Simulation summary

Within HSE06 hybrid DFT, a Hg_Zn center in tetragonal ordered Cd₀.₅Zn₀.₅O (P4̄m2, No. 115) (1 out of 8) is found to have a calculated widest gap near the Fermi level of 1.214 eV and a calculated gap between filled and empty levels of 1.214 eV.
Within GW (G0W0 from HSE06), In4Al3P5Sb2 (Cm) is found to have a calculated widest gap near the Fermi level of 1.369 eV and a calculated gap between filled and empty levels of 1.369 eV.
rhombohedral ordered Mg₀.₂Cd₀.₄Zn₀.₄Se (R3m, No. 160) was studied in DFT-LDA, where its calculated widest gap near the Fermi level equals 0.587 eV and its calculated gap between filled and empty levels equals 0.587 eV.
Within r2SCAN meta-GGA, a C_As center (3-fold site) in monoclinic As₂Se₃ (C2/m, No. 12) (1 out of 12) is found to have a calculated widest gap near the Fermi level of 0.235 eV and a calculated gap between filled and empty levels of 0.000 eV. In the lab, undoped As2Se3 (phase not stated) shows an optical gap of 1.78 eV (single crystal, 298 K, photon energy where absorption coefficient is 100 cm-1).
Within HSE06 hybrid DFT, a neutral V_In center in orthorhombic ordered CuIn₀.₅Al₀.₅O₂ (Pmma, No. 51) (supercell size: 32 atoms) is found to have a calculated widest gap near the Fermi level of 0.570 eV, a calculated gap between filled and empty levels of 0.000 eV, a net spin moment of the cell of 3 μB and a largest spin moment on one atom of 0.338 μB.
trigonal ordered W₀.₅Mo₀.₅S₀.₅Te₁.₅ (P3m1, No. 156) was studied in HSE06 hybrid DFT, where its calculated widest gap near the Fermi level equals 0.321 eV and its calculated gap between filled and empty levels equals 0.321 eV.
A neutral Y_In center (site 1 of 3) in orthorhombic YSc₂In₃N₆ (Pmm2, No. 25) (supercell size: 24 atoms) was studied in DD-RSH-CAM, where its calculated widest gap near the Fermi level equals 2.573 eV and its calculated gap between filled and empty levels equals 2.573 eV.
ilmenite CoMnO₃ was studied in r2SCANh, where its calculated widest gap near the Fermi level equals 1.659 eV, its calculated gap between filled and empty levels equals 1.659 eV and its largest spin moment on one atom equals 2.671 μB.